DFT results

Co₁₅O₂₈ [P1̄] by HSE → calculated electronic band gap 2.05 eV
In₅AgSe₄S₄ [P4̄2m] by r2SCAN+rVV10 → electron effective mass in the ab plane 0.17 m_0, c-axis electron effective mass 0.18 m_0
AgMnAs [P4/nmm] by r²SCAN → V/N 17.9 Å^3/atom
PbTa3S6 [P63/mcm] by r²SCAN → absorptive part of the interband relative permittivity at 0.5 eV 5.6, absorptive part of the interband relative permittivity at 0.75 eV 0.63, absorptive part of the interband relative permittivity at 1 eV 0.00, absorptive part of the interband relative permittivity at 1.25 eV 0.18, absorptive part of the interband relative permittivity at 1.5 eV 2.4, absorptive part of the interband relative permittivity at 2 eV 8.4
amorphous Si41Ca25B19Al15 oxide by r2SCAN+rVV10 (remark: a learned potential made the glass) → volumetric mass density 2.57 g/cm³
BaIrO3 [P63/mmc] by r²SCAN → EFG tensor eigenvalue Vzz for Ba 10.4 ×10²¹ V/m², quadrupole asymmetry parameter for barium 0.00, magnitude of e²qQ/h at the Ba site 59.3 MHz, highest Ba NQR frequency 29.6 MHz, EFG tensor eigenvalue Vzz for O -10.5 ×10²¹ V/m², quadrupole asymmetry parameter for oxygen 0.07
CuPt₂Pd₅ [Immm] by r²SCAN → reflectance at a wavelength of 450 nm 68 %, reflectance at a wavelength of 550 nm 74 %, reflectance at a wavelength of 633 nm 76 %, reflectance at a wavelength of 650 nm 76 %
Al₇SbSi₁₆O₄₈ [P1] by r2SCAN+rVV10 → crystal density 2.95 g/cm³, energy above the lowest-energy combination of other phases 87 meV/atom, cohesive energy of the solid 6.23 eV atom⁻¹
Ga₄Ru₅V [P4/mmm] by r²SCAN → B0 237 GPa
Al₉HfY₂ [P4/mmm] by r²SCAN → N(EF) with SOC 0.24 per eV per atom, spin-orbit-corrected cohesive energy E_coh 4.31 eV atom⁻¹
ScYLa₂Se₆ [P2₁/c], absolute temperature 300 K by r2SCAN+rVV10 → lattice thermal conductivity κL of an individual 100 nm crystallite along the a axis 0.97 W m⁻¹ K⁻¹, lattice thermal conductivity along the b axis within a single 100 nm grain 1.3 W m⁻¹ K⁻¹, c-axis lattice thermal conductivity of a single 100 nm grain 1.1 W m⁻¹ K⁻¹
PtCo₂Cs₂Se₄ [Fmmm] by r2SCAN+rVV10 → E(VB) − E(VB−1) in the spin channel of the valence-band maximum 0.23 eV
C₁₂H₁₄ClN₅O₂S [P1̄] by r2SCAN+rVV10 → minimum H–O interatomic distance 0.97 angstrom, minimum H–N interatomic distance 1.02 angstrom, minimum C–H interatomic distance 1.08 angstrom, minimum C–N interatomic distance 1.15 angstrom, minimum C–O interatomic distance 1.36 angstrom, nearest-neighbour C–C distance 1.38 angstrom
MnPt(001) [P4/mmm] grown on BaZrO₃(100) [Pm3̄m] by r2SCAN+rVV10 (remark: this method failed a lab check: work of separation) → work per unit area to separate the interface into two free surfaces 1.68 J/m²
Cu₃RhLa₂ [Pmm2] by r²SCAN → B0 80 GPa
Hf₃Ba₃KO₈F₃ [P4/nmm], nonmagnetic calculation by r2SCAN+rVV10 → crystal density 7.23 g/cm³, cohesive energy of the solid 6.68 eV atom⁻¹